Computed values

| compound | symmetry | functional | result |
|---|---|---|---|
| Hf₆AlP₂ | P6̄2m | r²SCAN | number of 5d electrons per hafnium atom in filled states 3.1; occupied Hf 5d band center relative to the Fermi level -2.01 eV; number of 3p electrons per aluminum atom in filled states 2.4; occupied Al 3p band center relative to the Fermi level -2.43 eV; number of 3p electrons per phosphorus atom in filled states 3.7; occupied P 3p band center relative to the Fermi level -4.26 eV |
| Sr₂AgUS₅ | Cmc2₁ | r2SCAN+rVV10 | number of 4d electrons per silver atom in filled states 9.8; DOS-weighted average of E − E_VBM over occupied Ag 4d states -3.47 eV; number of 6d electrons per uranium atom in filled states 2.7; number of 5f electrons per uranium atom in filled states 2.8; DOS-weighted average of E − E_VBM over occupied U 5f states -1.31 eV; number of 3p electrons per sulfur atom in filled states 4.8 |